DFT results

formula; space group; functional; remark; result
Sr2Sn; Pnma; r2SCAN + spin-orbit coupling; The undoped crystal's own electrons and holes change the coefficient by 10 μV/K or more up to 10¹⁸ per cm³ at 600 K and up to 10¹⁹ at 900 K, and the second set's often at heavier doping and lower temperature too. Those values, of which some even have their sign reversed, hang on the gap, and on giving electrons and holes the same relaxation time. r2SCAN usually makes a gap too narrow. HSE06 gives these bands a gap of 0.57 eV; "intrinsic c-axis conductivity normalised by the relaxation time τ at 300 K 3.7e-05 ×10¹⁸ per Ω m s; intrinsic c-axis conductivity normalised by the relaxation time τ at 600 K 0.016 ×10¹⁸ per Ω m s; intrinsic c-axis conductivity normalised by the relaxation time τ at 900 K 0.19 ×10¹⁸ per Ω m s"
Sr4ZrN4; P-1; HSE06 + spin-orbit coupling; -; electrical conductivity per relaxation time σ/τ of the undoped material at 900 K 0.00014 ×10¹⁸ per Ω m s
Ba2YInTe5; Cmc21; r2SCAN + spin-orbit coupling; The undoped crystal's own electrons and holes change the coefficient by 10 μV/K or more up to 10¹⁸ per cm³ at 900 K, and the second set's often at heavier doping and lower temperature too. Those values hang on the gap, and on giving electrons and holes the same relaxation time. r2SCAN usually makes a gap too narrow. HSE06 gives these bands a gap of 1.14 eV; "electrical conductivity per relaxation time σ/τ of the undoped material at 600 K 0.00094 ×10¹⁸ per Ω m s; electrical conductivity per relaxation time σ/τ of the undoped material at 900 K 0.028 ×10¹⁸ per Ω m s"
orthorhombic SrPbO3; Pnma; r2SCAN + spin-orbit coupling; The undoped crystal's own electrons and holes change the coefficient by 10 μV/K or more up to 10¹⁹ per cm³ at 900 K, and the second set's often at heavier doping and lower temperature too. Those values hang on the gap, and on giving electrons and holes the same relaxation time. r2SCAN usually makes a gap too narrow; "intrinsic σ/τ along the a axis at 600 K 0.00077 ×10¹⁸ per Ω m s; intrinsic σ/τ along the a axis at 900 K 0.035 ×10¹⁸ per Ω m s; conductivity-to-relaxation-time ratio (undoped, b direction, 600 K) 0.00059 ×10¹⁸ per Ω m s; conductivity-to-relaxation-time ratio (undoped, b direction, 900 K) 0.027 ×10¹⁸ per Ω m s; intrinsic c-axis conductivity normalised by the relaxation time τ at 600 K 0.00052 ×10¹⁸ per Ω m s; intrinsic c-axis conductivity normalised by the relaxation time τ at 900 K 0.024 ×10¹⁸ per Ω m s"